With r²SCAN, we obtain for La4BiO4I [#65] (temperature: 300) a lattice thermal conductivity along c at 300 K by the Boltzmann equation in r2SCAN of 4.79 W/(m K).
Calculations on LuHO (lutetium hydride oxide) [#216] (temperature: 300, grain: 20) with r²SCAN yield a lattice thermal conductivity along c at 300 K by the Boltzmann equation in r2SCAN of 33.26 W/(m K).
Calculations on Te3S [#152] (temperature: 300) with r²SCAN+rVV10 yield a lattice thermal conductivity along c at 300 K by the Boltzmann equation in r2SCAN of 1.77 W/(m K).
Calculations on AlSbO4 (aluminium antimonate) [#65] (temperature: 300, grain: 20) with r²SCAN yield a lattice thermal conductivity along c at 300 K by the Boltzmann equation in r2SCAN of 58.00 W/(m K).